Calculated properties

With PBEsol+DMFT, we obtain for cubic IrRu3 (space group Pm-3m) a Sommerfeld constant of 10.252 mJ/(mol K²).
With PBEsol+DMFT, we obtain for a (11-20) slab of rhombohedral PtPdNi2 (space group R-3m) (5.3 Å thick layer) a Sommerfeld constant of 53.16 mJ/(mol K²).
Calculations on rhombohedral CrO2 (space group R3m) (constrained to the MoO2 lattice) with PBEsol+DMFT yield a Sommerfeld constant of 4.314 mJ/(mol K²). In experiments on unstrained CrO2 (P42/mnm), the Sommerfeld coefficient is 2.499 mJ/(mol K²) (fit including T^3/2 magnon term, specific heat).
Calculations on the (001) surface of PdTeI (space group P42/mmc) (5.6 Å film) with PBEsol+DMFT yield a Sommerfeld constant of 5.391 mJ/(mol K²).
Calculations on a (110) slab of tetragonal Sc3Rh2Ag (space group P4/mmm) (4.5 Å thick layer) with PBEsol+DMFT yield a Sommerfeld constant of 11.412 mJ/(mol K²).
Calculations on CuRhAl3 (space group P3m1) with PBEsol+DMFT yield a Sommerfeld constant of 2.920 mJ/(mol K²).
With PBEsol+DMFT, we obtain for Hf3TiP4 (space group P-6m2) (P-6m2 order with 0% unlike pairs) a Sommerfeld constant of 5.968 mJ/(mol K²).
With PBEsol+DMFT, we obtain for trigonal Nb2Co8NiTa (space group P3m1) a Sommerfeld constant of 65.69 mJ/(mol K²).
Calculations on tetragonal Sr2VSe4 (space group I4/mmm) with PBEsol+DMFT yield a Sommerfeld constant of 32.249 mJ/(mol K²).
Calculations on VWSiC3 (space group Cm) with PBEsol+DMFT yield a Sommerfeld constant of 6.996 mJ/(mol K²).
Calculations on tetragonal FeAlGe (space group P4/nmm) with PBEsol+DMFT yield a Sommerfeld constant of 5.097 mJ/(mol K²).
With PBEsol+DMFT, we obtain for cubic Mo3Ag (space group Pm-3n) a Sommerfeld constant of 7.380 mJ/(mol K²).
Calculations on PdCu2 (space group P-3m1) with PBEsol+DMFT yield a Sommerfeld constant of 2.265 mJ/(mol K²).
Calculations on Rh3Ni4 (space group I4/mmm) with PBEsol+DMFT yield a Sommerfeld constant of 60.081 mJ/(mol K²).
Calculations on TiWCo9Cu (space group R3m) with PBEsol+DMFT yield a Sommerfeld constant of 108.34 mJ/(mol K²).
Calculations on tetragonal ZrPd2In (space group P4/mmm) with PBEsol+DMFT yield a Sommerfeld constant of 6.016 mJ/(mol K²).
Calculations on ε-Co (space group P4132) with PBEsol+DMFT yield a Sommerfeld constant of 16.58 mJ/(mol K²). Measurements on Co (hex, P63/mmc) find a Sommerfeld coefficient of 4.7 mJ/(mol K²).
Calculations on cubic TaTi2 (space group Fd-3m) with PBEsol+DMFT yield a Sommerfeld constant of 23.448 mJ/(mol K²).
Calculations on monoclinic GdCoC2 (space group Cc) with PBEsol+DMFT yield a Sommerfeld constant of 3.060 mJ/(mol K²).
Calculations on CaCoSn (space group P4/nmm) with PBEsol+DMFT yield a Sommerfeld constant of 23.352 mJ/(mol K²).
Calculations on hexagonal SrNi2Al9 (space group P6/mmm) with PBEsol+DMFT yield a Sommerfeld constant of 9.61 mJ/(mol K²).
Calculations on a (11-20) slab of hexagonal Ti4SiC2S (space group P-6m2) (4.6 Å thick layer) with PBEsol+DMFT yield a Sommerfeld constant of 8.560 mJ/(mol K²).
With PBEsol+DMFT, we obtain for tetragonal NbWAl (space group I4mm) a Sommerfeld constant of 3.312 mJ/(mol K²).
Calculations on monoclinic CuSnS3 (space group P21/m) with PBEsol+DMFT yield a Sommerfeld constant of 3.955 mJ/(mol K²).